DFT results

| crystal | space group | measured | theory | remark | bulk modulus B [GPa] |
|---|---|---|---|---|---|
| VSbO4 | I41md | - | r2SCAN | - | 218 |
| Bi1 P2 Sn1 | R-3m, no. 166 | - | r2SCAN | - | 78 |
| B1 Rb1 S3 | P21/c, no. 14 | - | r2SCAN | - | 19 |
| Al2 Ru1 Zr1 | Cmcm, no. 63 | - | PET-OMat-S (machine-learned potential) | doubtful: the cell is unstable against strain in DFT | 130 |
| C5 Ga4 Nb2 | R-3m, no. 166 | - | r2SCAN | - | 187 |
| BaMgAu4Zn2 | R-3m | - | r2SCAN | - | 62 |
| Al5 Mn7 Ni4 | P4mm, no. 99 | - | r2SCAN | - | 107 |
| rubidium titanyl phosphate | Pna21, no. 33 | - | BLYP | - | 73 |
| Hf2 Se3 Te1 | P-3m1, no. 164 | - | r2SCAN+rVV10 | - | 32 |
| Sc5 Si4 | Pnma, no. 62 | - | r2SCAN | - | 94 |
| La2Hf2O7 | Cmc21 | - | r2SCAN | - | 116 |
| Ag7 Pd1 | Fm-3m, no. 225 | - | r2SCAN | - | 113 |
| ScAu4Al | F-43m | - | WC | - | 132 |
| chromium ferrite | P41, no. 76 | - | r2SCAN+U | - | 196 |
| Pt6Cu5Al | Cmmm | - | r2SCAN | - | 215 |
| Pd2AlIn3 | Pn-3m | - | PBEsol | - | 97 |
| InMo6Se4S4 | P1 | - | r2SCAN | - | 63 |
| spinel germanium nitride | - | bulk modulus = 295 GPa (γ, spinel, equation of state) | r2SCAN | - | 247 |
| Al2 Se1 Si1 | I-42d, no. 122 | - | PBEsol | - | 63 |
| Al2 Pr1 Si2 | P-3m1, no. 164 | - | r2SCAN | - | 80 |
| Nb2VTe4 | C2/m | - | r2SCAN | - | 66 |
| B4 Re1 U1 | Pbam, no. 55 | - | r2SCAN | - | 252 |
| Ca1 O3 | Aea2, no. 41 | - | r2SCAN | - | 81 |
| Ag1 Ga1 La2 S5 | Cmc21, no. 36 | - | r2SCAN | - | 66 |
| Ca1 Sc1 Se2 | P4/nmm, no. 129 | - | r2SCAN | - | 66 |
| Au1 Pt2 Sc4 Zn1 | R-3m, no. 166 | - | r2SCAN | - | 121 |
| awaruite (FeNi3) | - | - | r2SCAN | - | 211 |
| thallium bromide | Cmcm, no. 63 | TlBr (CsCl type, Pm-3m): bulk modulus = 22.4 GPa (300 K, adiabatic) | r2SCAN+rVV10 | - | 22 |
| Al2 Pt4 Y1 Zn1 | R-3m, no. 166 | - | r2SCAN | - | 147 |
| As1 Ge1 Ir1 | P21/c, no. 14 | - | r2SCAN+rVV10 | - | 173 |
| Ag1 O2 Sr1 | P4/mmm, no. 123 | - | r2SCAN | - | 106 |
| Ag1 Cu2 Ni2 | I4mm, no. 107 | - | EAM (force field) | - | 115 |